Simulation summary

formula & symmetry & method & width of the hyperbolic range of photon energy [eV] & chroma C* & lightness L* & redness a* & yellowness b* & least plasma energy over polarisations [eV] \\
\hline
trigonal Pb3 S17 Zn17 & P3m1 & r²SCAN & 0.12 & 5 & 50 & 1 & 5 & 0.00 \\
tetragonal CrB & - & r²SCAN & 0.00 & 7 & 77 & 3 & 7 & 3.21 \\
orthorhombic B2 Co2 Re1 V1 & Pmn2$_{1}$ & r²SCAN & 0.00 & 4 & 82 & 3 & 3 & 1.58 \\
tetragonal Ga1 Ir1 Mn1 & I-4m2 & r²SCAN & 0.00 & 4 & 81 & -3 & 2 & 1.72 \\
Pd5IrTe4 & C2 & r2SCAN+rVV10 & 0.00 & 7 & 81 & -2 & 6 & 2.77 \\
trigonal C1 Cd3 N1 Sc3 & P3m1 & r2SCAN+rVV10 & 0.45 & 0.00 & 82 & 0.00 & 0.00 & 1.04 \\
rhombohedral C2 Nb1 Sc1 & R-3m & r²SCAN & 0.00 & 7 & 74 & 0.00 & 7 & 3.33 \\
ScPtSi & Pnma & r²SCAN & 0.00 & 3 & 72 & 3 & 1 & 3.12 \\
CaIn2Te & I4/mmm & r2SCAN+rVV10 & 0.79 & 20 & 81 & -4 & 20 & 4.61 \\
monoclinic S1 Se1 Ta1 & P2$_{1}$/m & r²SCAN & 0.24 & 27 & 68 & 5 & 26 & 1.29 \\
SrLaSi3 & Cmcm & r²SCAN & 0.00 & 7 & 66 & 6 & -4 & 2.04 \\
hexagonal Ca2 Hg1 N1 & P6$_{3}$/mmc & r2SCAN+rVV10 & 1.18 & 21 & 74 & 0.00 & 21 & 2.83 \\